Calculated properties

We ran r2SCAN+rVV10 on Pb2U3Se8 [C2/m] and found that its ΔE_hull is 88 meV/atom, its cohesive energy per atom is 4.70 eV/atom, its D(E_F) is 0.39 per eV per atom, its bare Sommerfeld coefficient is 11.8 mJ/(mol K²), its density ρ is 7.03 g/cm^3 and its formation energy E_f calculated with spin–orbit coupling (SOC) is -1.142 eV/atom. When intermetallic HfTi [Cmcm, #63] is calculated with r2SCAN meta-GGA, the ΔE_hull is 33 meV/atom, the cohesive energy per atom is 5.50 eV/atom, the D(E_F) is 0.87 per eV per atom, the bare Sommerfeld coefficient is 4.12 mJ/(mol K²), the density ρ is 9.47 g/cm^3 and the formation energy E_f calculated with spin–orbit coupling (SOC) is 0.014 eV/atom. We ran r2SCAN meta-GGA on BaCaPtGa [Amm2] and found that its ΔE_hull is 86 meV/atom, its cohesive energy per atom is 3.88 eV/atom, its D(E_F) is 0.57 per eV per atom, its bare Sommerfeld coefficient is 5.36 mJ/(mol K²), its density ρ is 6.09 g/cm^3 and its formation energy E_f calculated with spin–orbit coupling (SOC) is -0.702 eV/atom. We ran r2SCAN+rVV10 on Rb3U3VS8 [R-3m] and found that its ΔE_hull is 24 meV/atom, its cohesive energy per atom is 5.02 eV/atom, its D(E_F) is 0.24 per eV per atom, its bare Sommerfeld coefficient is 8.4 mJ/(mol K²), its density ρ is 5.04 g/cm^3 and its formation energy E_f calculated with spin–orbit coupling (SOC) is -1.681 eV/atom. When kagome Fe3Sn2 is calculated with r2SCAN meta-GGA, the ΔE_hull is 70 meV/atom, the cohesive energy per atom is 4.03 eV/atom, the D(E_F) is 0.53 per eV per atom, the bare Sommerfeld coefficient is 6.30 mJ/(mol K²), the density ρ is 8.21 g/cm^3 and the formation energy E_f calculated with spin–orbit coupling (SOC) is 0.071 eV/atom. When BaMoCoP2 (barium molybdenum cobalt phosphide) [I-4m2, #119] is calculated with r2SCAN meta-GGA, the ΔE_hull is 39 meV/atom, the cohesive energy per atom is 4.64 eV/atom, the D(E_F) is 0.64 per eV per atom, the bare Sommerfeld coefficient is 7.60 mJ/(mol K²) and the density ρ is 5.92 g/cm^3. We ran r2SCAN meta-GGA on Cr2Se3 (chromium selenide) [P-1, #2] and found that its ΔE_hull is 8 meV/atom, its cohesive energy per atom is 3.74 eV/atom, its D(E_F) is 0.05 per eV per atom, its bare Sommerfeld coefficient is 0.60 mJ/(mol K²) and its density ρ is 5.56 g/cm^3. In the lab, Cr2Se3 (M (monoclinic, I2/m), C2/m) shows a density of 5.8 g/cm³. In the lab, Cr2Se3 (phase not stated) shows a cohesive energy of 3.47 eV per atom (heats of formation). When Pd8Au2Se [Imm2] is calculated with r2SCAN meta-GGA, the ΔE_hull is 42 meV/atom, the cohesive energy per atom is 3.91 eV/atom, the D(E_F) is 0.46 per eV per atom, the bare Sommerfeld coefficient is 12.0 mJ/(mol K²), the density ρ is 12.36 g/cm^3 and the formation energy E_f calculated with spin–orbit coupling (SOC) is -0.079 eV/atom. When Mg3Zn11 [Immm] is calculated with r2SCAN meta-GGA, the ΔE_hull is 60 meV/atom, the cohesive energy per atom is 1.57 eV/atom, the D(E_F) is 0.26 per eV per atom, the bare Sommerfeld coefficient is 8.5 mJ/(mol K²) and the density ρ is 5.91 g/cm^3. We ran r2SCAN meta-GGA on La6CoIrIn2 [I4/mmm] and found that its ΔE_hull is 106 meV/atom, its cohesive energy per atom is 4.44 eV/atom, its D(E_F) is 0.97 per eV per atom, its bare Sommerfeld coefficient is 22.9 mJ/(mol K²), its density ρ is 6.76 g/cm^3 and its formation energy E_f calculated with spin–orbit coupling (SOC) is -0.415 eV/atom. When intermetallic YScRh4Ga2 [P4/mmm, #123] is calculated with r2SCAN meta-GGA, the ΔE_hull is 37 meV/atom, the cohesive energy per atom is 5.38 eV/atom, the D(E_F) is 0.15 per eV per atom, the bare Sommerfeld coefficient is 2.80 mJ/(mol K²) and the density ρ is 9.10 g/cm^3. We ran r2SCAN meta-GGA on intermetallic PdAg6Au [P4/mmm, #123] and found that its ΔE_hull is 0.0 meV/atom, its cohesive energy per atom is 3.16 eV/atom, its D(E_F) is 0.20 per eV per atom, its bare Sommerfeld coefficient is 3.76 mJ/(mol K²), its density ρ is 11.65 g/cm^3 and its formation energy E_f calculated with spin–orbit coupling (SOC) is -0.069 eV/atom.